Calculated properties

MnC4H4O4·4H2O (P-1) / r2SCAN+U+rVV10 / ΘCW: 0.57 K